Calculated properties

Task: estimate the r2SCAN+rVV10 result for Ba₂Zr₃S₈ [No. 12].
Answer: rms displacement at 298 K (S, a) 0.114 Å, rms displacement at 298 K (S, b) 0.115 Å and rms displacement at 298 K (S, c) 0.120 Å

Task: estimate the r2SCAN result for Dy₃ReO₇ [No. 20].
Answer: rms displacement at 298 K (Dy, a) 0.070 Å, rms displacement at 298 K (Dy, b) 0.067 Å, rms displacement at 298 K (Dy, c) 0.063 Å, rms displacement at 298 K (Re, a) 0.060 Å, rms displacement at 298 K (Re, b) 0.053 Å and rms displacement at 298 K (Re, c) 0.049 Å

Task: estimate the r2SCAN+rVV10 result for Ba3LaScS6 [R-3c].
Answer: rms displacement at 298 K (S, c) 0.090 Å and rms displacement at 298 K (S, perpendicular to c) 0.099 Å

Task: estimate the r2SCAN result for Ga₂GeO₅ [No. 63].
Answer: rms displacement at 298 K (Ga, a) 0.062 Å, rms displacement at 298 K (Ga, b) 0.072 Å, rms displacement at 298 K (Ga, c) 0.076 Å, rms displacement at 298 K (Ge, a) 0.059 Å, rms displacement at 298 K (Ge, b) 0.065 Å and rms displacement at 298 K (Ge, c) 0.057 Å